Task: estimate the derived from HSE06+D3, and from the study of self-trapping (r2SCAN+rVV10, with the carrier's self-interaction removed), with any spin-orbit correction result for CuAlCl<sub>4</sub> (Pbca, no. 61).
Answer: computed energy gap, corrected for any spin-orbit coupling, minus the depth of the self-trapped hole (STH) state measured from the VBM 3.96 eV